DyWO4Br (P-1) by r2SCAN => elastic constant (C44) 14.0 GPa, elastic constant (C55) 27.0 GPa, elastic constant (C66) 16.5 GPa, elastic constant (C14) -3.9 GPa, elastic constant (C15) 6.1 GPa, elastic constant (C16) 6.3 GPa
PtMgBi2O6 (P2_1/c, No. 14), calculated at 600 K by r2SCAN => lattice thermal conductivity 2.3 W/(m K), isotopically pure lattice thermal conductivity 2.3 W/(m K), lattice thermal conductivity in 100 nm grains 1.9 W/(m K), lattice thermal diffusivity 0.73 mm²/s, isochoric heat capacity 3.10 MJ/(m³ K), heat capacity weighted anharmonic linewidth percent of frequency 6.4
YHoGeI2 (P3m1, No. 156) by r²SCAN+rVV10 => nearest neighbours (Ho–Ge) 2.86 Å, nearest neighbours (Y–Ge) 2.88 Å, nearest neighbours (Ho–I) 3.13 Å, nearest neighbours (Y–I) 3.15 Å
GaMnZr (Imma, No. 74) by r2SCAN => mean interband ε2 from 800 to 2500 nm 34
CsCl-type MnRh by SOGGA11 => net magnetic moment 2.04 μB per atom
La12AsPS10 (C2/m) by r2SCAN => formation energy -2.37 eV per atom
OsLaBa2O6 (C2/m, No. 12) by r2SCAN => electron density of states mass 1.7 m_e, effective density of conduction states at 300 K 5.6e+19 per cm³, distance to the next conduction band of its spin 0.49 eV, hole mass 2.6 m_e, hole density of states mass 3.8 m_e, effective density of valence states at 300 K 1.9e+20 per cm³
Y3As2Se (Immm) by r2SCAN => resistivity times mean free path along worst axis 27.0 ×10⁻¹⁶ Ω m²